Computed values

With r²SCAN, we obtain for the (10-10) surface of Ti2GeC MAX phase (P63/mmc) (ending in Ge (out of Ti2Ge) over 2 Ti (out of Ti2Ge) and 2 C) a tensile surface stress τ averaged over in-plane directions of 1.9 N/m. With r²SCAN, we obtain for CsLaGe2O6 (C2/c) an electron occupation of the 5p subshell per cesium atom of 5.9, an occupied Cs 5p band center relative to the valence band maximum of -5.98 eV, an electron occupation of the 5d subshell per lanthanum atom of 1.1, an occupied La 5d band center relative to the valence band maximum of -2.35 eV, an electron occupation of the 4f subshell per lanthanum atom of 0.2 and an occupied La 4f band center relative to the valence band maximum of -1.25 eV.